According to r2SCAN with HSE06 band edges, the point defect Sn_Cu in stannite SnCdCu2Se4 (space group I-42m) (remark: further charges may be stable) has a (+3/+2) CTL above the VBM of 0.17 eV, a (+3/+2) CTL below the CBM of 0.44 eV, a (+2/+1) CTL above the VBM of 0.34 eV, a (+2/+1) CTL below the CBM of 0.27 eV, a (+1/0) CTL above the VBM of 0.60 eV and a donor ionization energy (+1/0) of 0.00 eV.